Computed values

Q: What does MACE-MPA-0 (machine-learned potential) give for cubic scandium chloride in Pm-3m?
A: The cell volume (Z = 1) is 126.1 Å³ and the volume per atom is 31.52 Å³.